DFT results

According to r2SCAN, MoNi6Sb in Pmm2 has a unit-cell volume of 96.08 Å³ and a number of formula units Z of 1.
According to PBE, TaSbSe5 in Pm has a unit-cell volume (7 atoms) of 279.1 Å³ and a volume per atom of 39.87 Å³.
According to PBE, Ta2CN in R-3m has a unit-cell volume (hexagonal axes, Z = 3) of 133.2 Å³ and a volume per atom of 11.10 Å³.
At the r2SCAN level, WMoMn2P4 in P-6m2 shows a unit-cell volume (8 atoms) of 111.6 Å³ and a volume per atom of 13.95 Å³.
According to r2SCAN, RbNaNb2O6 in Amm2 has a unit-cell volume of 526.0 Å³ and a number of formula units Z of 4.
According to PET-MAD-S 1.6 (machine-learned potential), W2Mo5 in I4/mmm has a unit-cell volume (Z = 2) of 222.1 Å³.
According to PBEsol, SrCd2Cl6 in C2/m has a unit-cell volume (18 atoms) of 505.6 Å³.
At the HSE06 level, Ba2ZrTaO6 in Fm-3m shows a unit-cell volume of 566.4 Å³ and a number of formula units Z of 4.
According to rVV10, SnPt2ReS8 in Cm has a unit-cell volume (Z = 2) of 496.0 Å³.
At the r2SCAN level, ZrMn2BC in Cmcm shows a unit-cell volume of 222.4 Å³, a number of formula units Z of 4 and a volume per atom of 11.12 Å³.
According to rev-vdW-DF2, Au2N2C2SO in Pm has a unit-cell volume of 142.6 Å³ and a number of atoms in the cell of 8.
At the LDA level, SiC in P63/mmc shows a unit-cell volume (4 atoms) of 33.00 Å³.
At the PET-OMAD-S (machine-learned potential) level, TaNbP2 in Imm2 shows a unit-cell volume of 123.9 Å³, a number of formula units Z of 2 and a volume per atom of 15.48 Å³.
At the MACE-MPA-0 (machine-learned potential) level, tetragonal ZnV2O4 shows a unit-cell volume (Z = 4) of 314.5 Å³.
At the PBEsol level, Li2AgAl in F-43m shows a unit-cell volume of 241.6 Å³ and a number of atoms in the cell of 16.
At the r²SCAN+rVV10 level, Al2SbAs in P-4m2 shows a unit-cell volume of 103.3 Å³ and a number of formula units Z of 1.